Simulation summary

At the DFT-PBEsol level, NbYPb₂O₆ in C2/m (+2.4% biaxial strain in the (001) plane, other dimensions held) shows a mean biaxial stress (tension positive) of 6.999 GPa.